First-principles data

crystal	space group	theory	remark	result
tetragonal RhIrFeW	I$\bar{4}$m2	rMGGAC	-	magnetic moment per formula unit 2.88 μB
AgSb2Se3Cl	P-1	r2SCAN+rVV10	-	total magnetic moment per formula unit 0.00 μB
YTiGeH	I4/mmm	r²SCAN	the magnetic order is undecided	net magnetic moment 0.79 μB/formula unit
rhombohedral Cd$_{3}$Cu$_{9}$GeSb$_{3}$Se$_{13}$	R3	r²SCAN	-	net magnetic moment 0.00 μB per formula unit
hexagonal Sc$_{4}$P$_{3}$Te	P6$_{3}$/mmc	r2SCAN+rVV10	-	net magnetic moment 0.00 μB per formula unit
tetragonal Cu$_{3}$Gd$_{2}$Li$_{15}$	P4/mmm	r2SCAN+rVV10	the magnetic order is undecided	net magnetic moment 14.90 μB per formula unit
tetragonal Cd$_{5}$Se$_{4}$S	I$\bar{4}$m2	r²SCAN	-	net magnetic moment per f.u. 0.00 Bohr magnetons
monazite-type CaSO$_{4}$	P2$_{1}$/c	r²SCAN	-	net moment per formula unit 0.00 μB